Crystal & Space group & Case & Theory & Remark & Result \\
\hline
MgSb2F12 & P-1 & - & r2SCAN+rVV10 & - & energy cost of exfoliation per unit area (ΔE_exf) 17.9 meV/Å^2; E_exfol/atom 28 meV atom⁻¹; monolayer ionization energy 11.23 eV \\
CuNiZrMg & F-43m & - & r2SCAN meta-GGA & - & ħω_p 4.89 eV; rms Fermi velocity ⟨v_F²⟩^(1/2) 4.27 ×10⁵ m/s; product of electrical resistivity ρ and carrier mean free path λ 9.33 ×10⁻¹⁶ Ω m² \\
Nb2TiHfSi4 & Pmmm & - & MACE-MPA-0 (machine-learned potential) & - & min. optical phonon freq. at Γ (imag. as negative) -97.49 cm^-1 \\
InTl2K3O6 & C2/m & - & HSE06 hybrid DFT & - & calculated band-gap energy 2.4 eV \\
wurtzite-stannite SnHgAg2Se4 & - & point defect Bi_{Ag}, 1 in 8 & r2SCAN meta-GGA & - & calculated largest energy gap near the Fermi level 0.417 eV; calculated electronic gap between occupied and empty levels 0.417 eV \\
CrLiBr4 & P2/m & sheet, 3 layers & vdW-DF-C09 & - & mh* (harmonic average over directions) 0.920 m_e; largest single-site spin moment (m_max) 3.072 μB \\
MoCs3O4 & Pnma & - & r2SCAN+U & the magnetic order is undecided & magnetic moment per atom 0.1 μB per atom \\
ZnLiCsSe2 & I-4m2 & - & r2SCAN+D3(BJ) & - & me* 0.23 m_e \\
PdP2 & C2/c & - & r2SCAN + spin-orbit coupling & The undoped crystal's own electrons and holes change the coefficient by 10 μV/K or more up to 10¹⁸ per cm³ at 600 K and up to 10¹⁹ at 900 K, and the second set's often at heavier doping and lower temperature too. Those values, of which some even have their sign reversed, hang on the gap, and on giving electrons and holes the same relaxation time. r2SCAN usually makes a gap too narrow. HSE06 gives these bands a gap of 0.99 eV & Seebeck coefficient S (undoped, DOS scattering, 300 K) -895 μV/K; Seebeck coefficient S (undoped, DOS scattering, 600 K) -435 μV/K; Seebeck coefficient S (undoped, DOS scattering, 900 K) -271 μV/K \\
Dy2O6S & C2/c & - & BSE on r2SCAN & - & linear dichroism in O K-edge XAS 3.03 Mb; Bethe-Salpeter exciton binding energy Eb of the first O 1s absorption peak 1.8 eV \\
La2CSe & R-3m & - & r2SCAN meta-GGA & - & avg. Bader vol. (La) 22.1 Å3; avg. Bader vol. (C) 22.6 Å3; avg. Bader vol. (Se) 32.7 Å3 \\
NaCl-type BiSc & - & - & r2SCAN+rVV10 & - & ħω_p 2.57 eV; rms Fermi velocity ⟨v_F²⟩^(1/2) 6.67 ×10⁵ m/s; product of electrical resistivity ρ and carrier mean free path λ 51.0 ×10⁻¹⁶ Ω m² \\
Y2Fe2RhIr2B4 & Fmmm & - & r2SCAN meta-GGA & - & Im ε_inter at ħω = 0.5 eV 45; Im ε_inter at ħω = 0.75 eV 30; Im ε_inter at ħω = 1 eV 22; Im ε_inter at ħω = 1.25 eV 24; Im ε_inter at ħω = 1.5 eV 24; Im ε_inter at ħω = 2 eV 17 \\
Ru5MoZr2B2 & P4/mbm & - & r2SCAN meta-GGA & - & σ_abs/V for a small spherical nanoparticle in water at λ = 400–700 nm 7.1 μm²/μm³; σ_abs/V for a small spherical nanoparticle in water at λ = 700–1350 nm 1.8 μm²/μm³ \\
ZnCa4Se5 & R-3m & - & MACE-MPA-0 (machine-learned potential) & without LO-TO splitting & highest optical phonon frequency at Γ 257 cm^-1 \\
Sc5Rh & C2/m & (100) surface, ending in Sc over Sc and ScRh & r2SCAN meta-GGA & - & local moment on the scandium atoms nearest the surface 0.18 μB \\
CoLaCa2Sr & P4/mmm & - & r2SCAN meta-GGA & - & partial DOS of Sr 4d states at EF per eV and Sr atom 0.48; partial DOS of Ca 3d states at EF per eV and Ca atom 0.27; partial DOS of La 5d states at EF per eV and La atom 0.66; partial DOS of La 4f states at EF per eV and La atom 0.079; partial DOS of Co 3d states at EF per eV and Co atom 0.33 \\
Nb6Al7 & R-3m & - & r2SCAN meta-GGA & - & reflectivity at 450 nm 52 %; reflectivity at 550 nm 55 %; reflectivity at 633 nm 56 %; reflectivity at 650 nm 57 % \\
Sc3P2 & Pnma & - & r2SCAN meta-GGA & - & magnetic moment per atom 0.2 μB per atom \\
C2/c Bi2Ti4O11(100) on I4/mmm Sr2TiO4(001) & - & - & r2SCAN+rVV10 with HSE06 band edges & - & VBO (film − the substrate) -0.85 eV; CBO (film − the substrate) -0.83 eV \\
In3Zn2Ca2 & Cmcm & - & r2SCAN meta-GGA & - & formation energy from the elements -0.4 eV per atom \\
Cd3MgO4 & Pmmm & vanadium replacing magnesium & r2SCAN with HSE06 band edges & further charges may be stable; Its formation energy is below zero at every Fermi level, so either the crystal takes up this defect in bulk, or a competing phase that would limit it isn't listed & ZPL (h⁺ capture at q = +2) 0.84 eV; relaxation energy for hole capture in charge state +2 0.67 eV; avg. phonon energy (h⁺ capture at q = +2) 53 meV; lower-bound Huang-Rhys factor for capture of a hole by the defect with charge +2 12.5; classical NMP hole-capture barrier (initial charge state +2) 0.01 eV \\
AcGaIrO6 & P312 & - & r2SCAN shifted to the HSE06 gap & - & n(E ⊥ c) at 589 nm 3.11; refractive index along the c axis at 589 nm 2.68 \\
Ti6MnCu & I4/mmm & - & r2SCAN meta-GGA & - & electric field gradient Vzz at Mn -3.58 ×10²¹ V/m²; manganese electric field gradient (EFG) asymmetry parameter 0.00; abs(CQ) for Mn 28.5 MHz; highest pure quadrupole resonance frequency of manganese 8.56 MHz; electric field gradient Vzz at Cu -0.61 ×10²¹ V/m²; copper electric field gradient (EFG) asymmetry parameter 0.00 \\
Co2DyB2 & I4/mmm & - & r2SCAN meta-GGA & - & one-dimensional r.m.s. amplitude of vibration of dysprosium atoms at 0 K 0.031 Å; one-dimensional r.m.s. amplitude of vibration of cobalt atoms at 0 K 0.035 Å; one-dimensional r.m.s. amplitude of vibration of boron atoms at 0 K 0.058 Å \\
SnCoZnO4 & Imma & - & r2SCAN+U & - & mean atomic volume 12 Å^3/atom \\
amorphous Zn65Ge25Ga10 oxide & - & - & r2SCAN+rVV10 & a learned potential made the glass & Cahill–Pohl κ_min at 300 K 0.92 W m⁻¹ K⁻¹; glass-limit thermal conductivity from Cahill's formula for T ≫ ΘD 1.0 W m⁻¹ K⁻¹; longitudinal acoustic velocity 4.95 km/s; transverse sound velocity 2.45 km/s \\
Cd14SnSe16 & Cm & interstitial Cu & r2SCAN meta-GGA & - & volume occupied by a single inserted Cu atom 16.0 Å3; net spin moment change of the simulation cell after inserting one copper atom 0.00 μB \\
Bi4Mg5Ca & P-3m1 & - & r2SCAN meta-GGA & - & density ρ 5.726 g/cm³; mean nearest-neighbour (NN) spacing 2.974 Å; lattice constant a 4.703 Å; lattice constant c 15.10 Å; mean distance between the bismuth site and the 7 closest atoms 3.061 Å \\
InYCaCl6 & P-31c & - & r2SCAN+rVV10 & - & abs(CQ) for Cl 7.06 MHz; highest pure quadrupole resonance frequency of chlorine 3.77 MHz \\
Ca4RhAu2 & R-3m & - & r2SCAN meta-GGA & - & resistivity–mean free path product along the worst axis 26.6 ×10⁻¹⁶ Ω m² \\
LiHf8Ti16C16S12 & R3m & (0001) surface, slab: large & r2SCAN meta-GGA & - & hydrogen adsorption energy calculated with the r²SCAN functional -0.14 eV \\